| Formula | Space group | Theory | Remark | Result |
|---|---|---|---|---|
| Y2ScSnC | P4/mmm | DFT-r2SCAN | - | volume of the conventional unit cell 108.8 Å³; number of formula units Z 1 |
| Cu7NiO8 | R-3m | PBE+U | - | cell volume V (hexagonal axes) 480.5 Å³; number of atoms in the cell 48 |
| C4MoZr3 | #139 | PET-OMAD-S (machine-learned potential) | - | cell volume V (16 atoms) 191.2 Å³ |
| BaC2O2N2 | R-3c | DFT-r2SCAN | - | volume of the conventional unit cell (hexagonal axes, 126 atoms) 1777 Å³ |
| O10Sb2Se3 | #15 | DFT-HSE06 | - | cell volume V (60 atoms) 1042 Å³ |
| F4MgSr | #63 | DFT-r2SCAN | - | unit cell volume 321.3 Å³; number of formula units Z 4 |
| Gd5Si3 | P63/mcm | DFT-r2SCAN | - | cell volume V 409.0 Å³; number of atoms in the cell 16 |
| 1T-Se2Sn | #164 | optB86b-vdW | - | unit cell volume (3 atoms) 78.69 Å³ |
| Cu4Zn5 | #139 | SevenNet-l3i5 (machine-learned potential) | doubtful: it relaxed to a cell whose proportions differ from the given one's by over 8% | conventional cell volume 237.0 Å³; number of atoms in the cell 18 |
| HfN | #194 | DFT-r2SCAN | - | unit cell volume 46.03 Å³; number of formula units Z 2 |
| AuAg2In | Fm-3m | MACE-MPA-0 (machine-learned potential) | - | unit-cell volume 303.7 Å³; number of formula units Z 4; volume per atom 18.98 Å³ |
| face-centered cubic Ta | - | DFT-PBEsol | - | cell volume (4 atoms) 72.87 Å³ |